crystal  functional  unit cell volume (Z = 1) [Å³]
1T-ZrS2  PET-OMAD-S+D3(BJ) (machine-learned potential)  61.28